SrCa3S4 (strontium calcium sulfide) in Cmmm, No. 65 by r²SCAN => cell volume 389.2 Å³, number of formula units Z 2
Ba2PbAsBi in Cmc21, No. 36 by r²SCAN => cell volume 782.9 Å³, number of formula units Z 4, volume per atom 39.14 Å³
TiO2 in Pna21 by HISS => cell volume (Z = 4) 284.0 Å³, volume per atom 23.67 Å³
AlGa4N2As3 in R3m, No. 160 by PBEsol => cell volume (hexagonal axes) 529.4 Å³, number of formula units Z 3
HfSSe in P3m1 by CHGNet 0.3.0+D3(BJ) (machine-learned potential) => cell volume 67.81 Å³, number of formula units Z 1, volume per atom 22.60 Å³
Mo6Sn2O in Fm-3m by PBEsol+U => cell volume 563.1 Å³, number of formula units Z 4
ScRh3 in Pm-3m by r²SCAN+rVV10 => cell volume 58.52 Å³, number of atoms in the cell 4, volume per atom 14.63 Å³
TaV6N7 (tantalum vanadium nitride) in R-3, No. 148 by MACE-MPA-0 (machine-learned potential) => cell volume (hexagonal axes, 42 atoms) 375.2 Å³
VRu3Ir2 intermetallic in P-62m, No. 189 by r²SCAN => cell volume 81.78 Å³, number of formula units Z 1
AlBP2 in R3m, No. 160 by MACE-MPA-0 (machine-learned potential) => cell volume (hexagonal axes, Z = 3) 192.7 Å³
Pm3TlC (promethium thallium carbide) in Pm-3m, No. 221 by r²SCAN+rVV10 => cell volume 129.2 Å³, number of formula units Z 1, volume per atom 25.85 Å³
SrCaPt4 intermetallic in F-43m, No. 216 by r²SCAN => cell volume 463.4 Å³, number of formula units Z 4
zincblende zinc(II) sulfide by PET-OMAD-S+D3(BJ) (machine-learned potential) => cell volume 149.4 Å³, number of atoms in the cell 8
Co4Pt3Pd2Ni in P4/mmm by MACE-MPA-0 (machine-learned potential) => cell volume (Z = 1) 134.7 Å³
Rb2ZnO2 in Ibam by r²SCAN => cell volume 376.6 Å³, number of formula units Z 4, volume per atom 18.83 Å³
elemental lead (Pb) in Pm-3n, No. 223 by rSCAN => cell volume 256.8 Å³, number of atoms in the cell 8